GeAl$_{2}$S$_{4}$ (space group C2/m) by PBEsol => calculated band gap 0.27 eV
Mg$_{4}$As$_{2}$N (space group I4/mmm) by TM => calculated band gap 0.00 eV
GaP, S migration by the vacancy mechanism, zinc-blende, on P's site, paired with a vacancy of P, charge +2 by HSE06 (remark: The guest and the vacancy have formal charges of one sign, so they may repel, and be kept together only by the definition; this method missed its lab check) => migration energy barrier for 3D percolation 2.67 eV
hexagonal diamond Sn, -1.5% biaxial strain in the (0001) plane by WC => lowest ω$_{opt}$(Γ) (< 0 if imaginary) 26.91 cm-1
Pd$_{7}$AuGa$_{2}$ (space group I4/mmm) by r2SCAN => ε$_{2}$^inter(3 eV) 11, ε$_{2}$^inter(5 eV) 5.6
ScGa$_{2}$Al$_{2}$ (space group I4/mmm) by revTPSS => cell volume per atom 17.6 Å3/atom
L10 VRh by r2SCAN => V–Rh nearest-neighbor distance 2.64 Å
Ta$_{5}$Nb$_{2}$Pt (space group C2/m) by r2SCAN => volume-normalised absorption cross-section of a small spherical particle in water over 400–700 nm 14 μm²/μm³, volume-normalised absorption cross-section of a small spherical particle in water over 700–1350 nm 3.4 μm²/μm³
C$_{11}$H$_{10}$N$_{2}$ (space group P-1) by r2SCAN+rVV10 => compression modulus 12 GPa
CsRb2ZnF6 (space group P21/c) by r2SCAN => Zn–F nearest-neighbor distance 1.92 Å, Rb–F nearest-neighbor distance 2.78 Å, Cs–F nearest-neighbor distance 2.81 Å
Ba8In8O19 (space group Cm), In vacancy, site 2a at 0.75 0 0.33 by r2SCAN with HSE06 band edges (remark: further charges may be stable) => transition level ε(0/−1) measured from the VBM 0.94 eV, transition level ε(0/−1) measured down from the CBM 1.57 eV, transition level ε(−1/−2) measured from the VBM 1.68 eV, transition level ε(−1/−2) measured down from the CBM 0.83 eV, transition level ε(−2/−3) measured from the VBM 2.05 eV, transition level ε(−2/−3) measured down from the CBM 0.46 eV
KCu$_{2}$NbS$_{4}$ (010) (space group Ama2) by r2SCAN+rVV10 => E$_{vac}$ − E$_{VBM}$ 4.77 eV
KTaO2 (space group P63/mmc) by r2SCAN => heat of formation -2.30 eV per atom
La$_{2}$Ag$_{3}$Sn$_{2}$ (space group C2/m) by r2SCAN => optical dielectric constant (real part, 633 nm) 3.1, ε$_{2}$ at 633 nm 16
Hf$_{2}$ScCu$_{3}$Al$_{6}$ (space group C2/m) by PET-MAD-S 1.6 (machine-learned potential) => compression modulus 104 GPa
CsCl-type MgTl by r2SCAN => compression modulus 41 GPa
Sr$_{3}$Ag$_{2}$Sc$_{2}$O$_{5}$S$_{2}$ (space group I4/mmm), conduction electrons by HSE06 + spin-orbit coupling => maximum power factor divided by relaxation time at 300 K 2.8 ×10¹⁰ W/(m K² s), maximum power factor divided by relaxation time at 600 K 6.7 ×10¹⁰ W/(m K² s), maximum power factor divided by relaxation time at 900 K 9.9 ×10¹⁰ W/(m K² s)
KNi$_{4}$(PO$_{4}$)$_{3}$ (space group Pnnm) by r2SCAN+U => calculated band gap 3.38 eV
Al$_{3}$PAsSb (space group P3m1) by r2SCAN+SOC => conduction-band effective mass 0.34 mₑ
Pu(PO$_{4}$)F (space group Pnma) by r2SCAN+U => volume magnetization μ$_{0M}$ 0.49 T
NaHgSe (space group C2/m), -1% uniaxial strain along [001] by HSE06 => conduction-band effective mass 0.34 mₑ
Ag$_{8}$Al$_{7}$RhO$_{16}$ (space group P-3m1) by r2SCANh => crystal density 6.57 g cm⁻³, energy above the convex hull of competing phases 2 meV per atom
CaSe$_{2}$ (space group I4/mcm) by r2SCAN => mean Ca on-site force constant 66 N/m, mean Se on-site force constant 102 N/m
Na$_{2}$UO$_{2}$(BO$_{3}$) (space group Cmcm) by r2SCAN+U => n(O 2p) per atom summed over filled states 4.8, occupied O 2p band center relative to the valence band maximum -3.80 eV
amorphous Al40Si40Ca20 oxynitride with 28% N by r2SCAN+rVV10 (remark: a learned potential made the glass; this method failed its lab check; its conductivities tend to be low) => Allen-Feldman thermal conductivity at 300 K 1.03 W m⁻¹ K⁻¹, 300 K thermal diffusivity 0.488 mm²/s
CaAgSbTe3 (space group P21/m), Ca on Sb's site, in the growth that favours it most by r2SCAN+rVV10 with HSE06 band edges => formation energy E$_{f}$ of the defect with charge 0 for a Fermi level at the top of the valence band 0.39 eV, formation energy E$_{f}$ of the defect with charge -1 for a Fermi level at the top of the valence band 0.40 eV
RhMg$_{0.267}$Ga$_{0.733}$ (space group Pm-3m), random-alloy phase by r2SCAN => average rhodium–gallium nearest-neighbour (NN) separation 2.60 Å, average rhodium–magnesium nearest-neighbour (NN) separation 2.65 Å
Sr$_{2}$SnO$_{2}$S$_{2}$ (space group C2/m) by r2SCAN => ΔE(VB1–VB2) 0.42 eV
CeNbO$_{4}$I (space group C2/m) by r2SCAN => plasma frequency 1.84 eV, rms electron group velocity at E$_{F}$ 1.79 ×10⁵ m/s, ρ$_{0λ}$ product 65.7 ×10⁻¹⁶ Ω m², ω$_{p}$,min 0.14 eV, maximum plasma frequency 3.14 eV, electrical resistivity times electron mean free path (ρ·λ) for transport along the best axis 31.5 ×10⁻¹⁶ Ω m²
TlLa$_{4}$Te$_{3}$ (space group I4/mmm) by Meep, on r2SCAN+rVV10 => wire-grid extinction ratio (ER) at λ = 365 nm 14.7 dB, 365 nm transmittance as a wire-grid polarizer 72 %
Cu$_{2}$Si (space group Immm) by r2SCAN => 450 nm reflectance 62 %, 550 nm reflectance 68 %, 633 nm reflectance 64 %, 650 nm reflectance 65 %
Mg$_{4}$Au$_{3}$As (space group R-3m) by r2SCAN => C$_{11}$ 126 GPa, C$_{12}$ 70.0 GPa, C$_{13}$ 53.3 GPa, C$_{33}$ 61.4 GPa, C$_{44}$ 19.9 GPa, C$_{14}$ -7.1 GPa